ordered GaTe₀.₅S₀.₅ in R3m by PET-OMat-S+D3(BJ) (machine-learned potential) => bulk modulus 28 GPa
Ga2B2N3As in P3m1 by hybrid DFT (HSE06) => calculated band gap 0.00 eV